## Ca₂Ni₃RuAs₄ (P-4m2, #115), recoil-free γ-ray resonance absorption by ruthenium-99
r²SCAN results
Ru Mössbauer isomer shift with respect to ruthenium metal: -0.51 mm/s
Ru quadrupole coupling constant: -0.30 mm/s
principal EFG component V_zz at the Ru site: -3.92 ×10²¹ V/m²
electric field gradient asymmetry η at the ruthenium nucleus: 0.00

## Sr2MnGaSe5 (Cmc21)
r2SCAN+rVV10 results
centroid of the occupied Se 4p PDOS (E_F = 0): -2.45 eV

## InS (Pnnm), Cl on S's site, in the growth that favours it most
r2SCAN with HSE06 band edges results
formation energy in the +1 charge state with the Fermi level at the valence band maximum: -0.99 eV

## La₂WO₆ (P2/c, #13)
r²SCAN results
E_hull: 19 meV atom⁻¹
cohesion energy: 6.91 eV atom⁻¹
density: 7.20 g/cm³
heat of formation with spin-orbit effects included: -3.249 eV atom⁻¹
experimental value: La2WO6 (phase not stated): formation enthalpy -3.233 eV/atom

## Cu₃SnO₅ (Cm, #8)
r2SCAN+rVV10 results
heat of formation: -1.0 eV atom⁻¹

## CoMoSeO6 (P21212)
r2SCAN+U+rVV10 results
antiferromagnetic ordering temperature: 15 K
magnetic ordering temperature in the mean-field approximation: 38 K
T_CW: -46 K
bandwidth of spin-wave excitations: 6.7 meV
maximum spin-wave velocity: 2.5 km s⁻¹

## ErCuO₃ (Pbcm, #57)
r²SCAN results
remark: 4f levels left out
E_hull: 12 meV atom⁻¹
density: 7.90 g/cm³

## GeSb2S4 (I-4m2)
optB88-vdW results
wavenumber of the lowest-lying optical phonon at the Brillouin zone centre (negative if imaginary): -182.5 cm⁻¹

## W₆Si₃C₂N (P2, #3)
PBEsol results
mean atomic volume: 13 Å^3/atom

## CuGaTeSe (R3m, #160), holes
r2SCAN + SOC results
remark: The undoped crystal's own electrons and holes change the coefficient by 10 μV/K or more up to 10²⁰ per cm³ at 300 K, up to 10²¹ at 600 K and up to 10²¹ at 900 K, and the second set's often at heavier doping and lower temperature too. Those values, of which some even have their sign reversed, hang on the overlap, and on giving electrons and holes the same relaxation time. r2SCAN can close a real gap. HSE06 gives these bands no gap
S (900 K, doping 1e+18 cm⁻³): -61 uV/K
S (900 K, doping 1e+19 cm⁻³): -60 uV/K
S (900 K, doping 1e+20 cm⁻³): -56 uV/K
S (900 K, doping 1e+21 cm⁻³): 7 uV/K

## a-CuSiP (atomic ratio Cu:Si:P = 58:28:14)
r²SCAN results
remark: a learned potential made the glass
harmonic heat capacity at 100 K: 0.285 J g⁻¹ K⁻¹
harmonic heat capacity at 150 K: 0.370 J g⁻¹ K⁻¹
harmonic heat capacity at 200 K: 0.418 J g⁻¹ K⁻¹
harmonic heat capacity at 250 K: 0.446 J g⁻¹ K⁻¹
harmonic heat capacity at room temperature: 0.463 J g⁻¹ K⁻¹
harmonic heat capacity at 400 K: 0.482 J g⁻¹ K⁻¹

## alpha-YSF, Y-site Eu (EuY), in the growth that favours it most
r2SCAN with HSE06 band edges results
formation energy in the 0 charge state with the Fermi level at the valence band maximum: 0.36 eV
formation energy in the -1 charge state with the Fermi level at the valence band maximum: 1.89 eV
formation energy in the -2 charge state with the Fermi level at the valence band maximum: 5.12 eV

## P-6m2 WN(10-12) on Fm-3m Cu(100)
r2SCAN+rVV10 results
work of separation (WoS): 4.11 J m⁻²
minimum atom–atom distance between film and substrate: 2.50 Å
contact potential difference: -0.183 eV

## BaEuI₂Br₂ (P2/c, #13)
r2SCAN+rVV10 results
principal EFG component V_zz at the Ba site: 2.30 ×10²¹ V/m²
electric field gradient asymmetry η at the barium nucleus: 0.88
abs(C_Q) for Ba: 13.1 MHz
highest NQR transition frequency for Ba: 7.35 MHz
principal EFG component V_zz at the Eu site: -5.67 ×10²¹ V/m²
electric field gradient asymmetry η at the europium nucleus: 0.22

## TiSi₂O₆ (C2/c, #15), H at an interstitial site (Hᵢ)
r2SCAN with HSE06 band edges results
remark: further charges may be stable
unpaired-electron count n_unp at a net charge of +1: 0.00
unpaired-electron count n_unp at a net charge of 0: 1

## La₂TaVO₈ (I-4m2, #119)
SCAN results
remark: doubtful: it includes the strain energy of another functional's geometry
enthalpy of mixing ΔH_mix from the I41/amd end members LaVO₄ and LaTaO₄: 1.726 meV atom⁻¹

## 2H-AlN, defect pair of Al-site Y and a vacancy on the Al sublattice (YAl–VAl)
HSE06 results
remark: Y_Al–v_Al can rearrange into a lower defect; v_Al can rearrange into a lower defect
binding energy for E_F at midgap (isolated defects minus complex): 0.65 eV
binding energy for E_F at the CBM (isolated defects minus complex): 0.66 eV
binding energy for neutral pair from neutral constituents (isolated defects minus complex): 0.19 eV

## trigonal MgI₂(0001) grown on hexagonal MoTe₂(0001)
r2SCAN+rVV10 with HSE06 band edges results
valence band offset E_v(MgI₂) − E_v(MoTe₂): -1.60 eV
conduction band offset E_c(MgI₂) − E_c(MoTe₂): 1.33 eV

## KCu3P3O8F6 (C2/c)
r²SCAN results
elastic stiffness constant C46: -1.8 GPa

## TaNiGa (F-43m, #216)
r²SCAN results
root-mean-square displacement of Ta along one axis at 0 K: 0.027 Å
root-mean-square displacement of Ni along one axis at 0 K: 0.036 Å
root-mean-square displacement of Ga along one axis at 0 K: 0.037 Å

## Cu(001) coating on La₂SiO₅(−101)
r2SCAN+rVV10 with HSE06 band edges results
barrier height Φ_Bn: 2.57 eV

## DyPd₁₅Sn₄ (P4/mmm, #123), (113)-oriented surface
r²SCAN results
E_surf: 1.4 J m⁻²

## HgCdTeSe (R3m)
r2SCAN + SOC results
remark: The undoped crystal's own electrons and holes change the coefficient by 10 μV/K or more up to 10¹⁹ per cm³ at 300 K, up to 10¹⁹ at 600 K and up to 10²⁰ at 900 K, and the second set's often at heavier doping and lower temperature too. Those values, of which some even have their sign reversed, hang on the overlap, and on giving electrons and holes the same relaxation time. r2SCAN can close a real gap. HSE06 gives these bands a gap of 0.10 eV
intrinsic Seebeck coefficient at room temperature: -18 uV/K
intrinsic Seebeck coefficient at 600 K: -32 uV/K
intrinsic Seebeck coefficient at 900 K: -40 uV/K

## FePd₂PtNi₄ (P2/m, #10)
EAM (force field) results
bulk modulus B: 176 GPa

## TeS₂ (R-3m, #166)
evGW0 from r2SCAN results
smallest direct gap from eigenvalue self-consistent GW0: 0.80 eV

## Cs₂CuAs (Cmcm, #63)
r2SCAN+rVV10 shifted to the HSE06 gap results
n_∞: 2.53
ε_inf: 6.40
RI at 589 nm: 3.10
long-wavelength birefringence: 0.278
double refraction for 589 nm light: 0.735
direct optical absorption onset E_onset at 1 μm⁻¹: 1.91 eV

## CsRb₂MnH₆ (Fm-3m, #225)
r²SCAN results
hydrogen 1s occupation number per atom: 1.4
centroid of the occupied H 1s PDOS (E_F = 0): -4.41 eV

## C₁₆H₂₄CdN₈O₈ (P-1, #2)
r2SCAN+rVV10 results
effective mass of holes in a direction inclined at 9° to [1−10]: 2.5 mₑ
effective mass of holes in a direction inclined at 10° to [110]: 7.2 mₑ

## Ba₃ZnPtO₆ (R-3c, #167), vacancy on the Pt sublattice (VPt)
r2SCAN with HSE06 band edges results
remark: further charges may be stable
PL FWHM (300 K, electron capture, initial charge -3): 0.58 eV

## In(SH)Se (Cmc21)
r2SCAN+rVV10 results
abs(C_Q) for S: 17.0 MHz
highest NQR transition frequency for S: 9.00 MHz

## EuZn₂Si₂ (I4/mmm, #139)
r²SCAN results
imaginary part of the interband dielectric function at 0.5 eV: 30
imaginary part of the interband dielectric function at 0.75 eV: 21
imaginary part of the interband dielectric function at 1 eV: 25
imaginary part of the interband dielectric function at 1.25 eV: 19
imaginary part of the interband dielectric function at 1.5 eV: 16
imaginary part of the interband dielectric function at 2 eV: 23

## Y₁₂Zn₆Sn (Im-3, #204)
r²SCAN results
electron count per formula unit in the interstitial region: 0.98